Simulation summary

Compound	Symmetry	Method	Cell volume V (hexagonal axes) [Å³]	Number of formula units Z
C2GeSi	R3m	PET-MAD-S 1.6+D3(BJ) (machine-learned potential)	193.8	3